DFT results

At the r2SCAN level, orthorhombic ZnSiN2 in Pna21, No. 33 shows an electron effective mass of 0.35 mₑ.
At the r2SCAN level, Na2BeSiO4 in P21/c, No. 14 shows an electron effective mass of 0.49 mₑ.
At the optB88-vdW level, BaAg2F8 in I422 (remark: doubtful) shows an electron effective mass of 4.81 mₑ.
At the r2SCAN level, Ho2Ge2O7 in P41212, No. 92 shows an electron effective mass of 0.45 mₑ.
At the r2SCAN+D3(BJ) level, YHBr2 in P63/mmc shows an electron effective mass of 1.06 mₑ.
According to r2SCAN+rVV10, Bi3ScS6 in R-3, No. 148 has an electron effective mass of 0.57 mₑ.
According to r2SCAN+U, Li5Mn2Fe3O10 in P-1, No. 2 has an electron effective mass of 13.00 mₑ.
At the r2SCAN+rVV10 level, Ba2FeSbSe5 in Pnma, No. 62 shows an electron effective mass of 5.20 mₑ.
According to r2SCAN+U, AcFePoO6 in P-31c, No. 163 has an electron effective mass of 0.84 mₑ.
At the r2SCAN+rVV10, without spin-orbit coupling, over all directions level, LiGeSbSe3 in P3m1, No. 156 shows an electron effective mass of 0.29 mₑ.
At the r2SCAN level, Be2GeCl6 in C2/c, No. 15 shows an electron effective mass of 1.40 mₑ.
According to PBEsol, Ba2SrNiO4 in C2/c, No. 15 has an electron effective mass of 2.63 mₑ.
According to r2SCAN+rVV10, Rb2Nd2HfS6 in C2/m, No. 12 has an electron effective mass of 0.75 mₑ.
According to r2SCAN, Li3BiO4 in I-42m, No. 121 has an electron effective mass of 0.53 mₑ.
At the r2SCAN+rVV10 level, CsErGeTe3 in P21/m shows an electron effective mass of 0.35 mₑ.
According to r2SCAN+rVV10, Rb3Ag3MgCl8 in R-3m, No. 166 has an electron effective mass of 0.40 mₑ.
At the r2SCAN+D3(BJ) level, Sc2Hf2O7 in Fd-3m, No. 227 shows an electron effective mass of 0.69 mₑ.
According to PBEsol, Nb3VO8F4 in Pmm2, No. 25 (at the lattice parameters of TaNb3O8F4) (remark: doubtful) has an electron effective mass of 1.37 mₑ.
According to r2SCAN+rVV10, K2CuHCl6 in P21/c has an electron effective mass of 1.90 mₑ.
According to r2SCAN+rVV10, AgMg3Cl8 in C2/m, No. 12 has an electron effective mass of 13.00 mₑ.
At the r2SCAN level, Na10O3Br4 in I4/mmm, No. 139 shows an electron effective mass of 0.35 mₑ.
According to r2SCAN+rVV10, C20H22CdN8O6 in P-1, No. 2 has an electron effective mass of 5.80 mₑ.
At the LDA level, chlorothiazide (C7H6ClN3O4S2) in P1, No. 1 (+0.5% equibiaxial strain in (001)) (remark: doubtful) shows an electron effective mass of 4.94 mₑ.
According to r2SCAN, Rb2LaHgF8 in P-1 has an electron effective mass of 30.00 mₑ.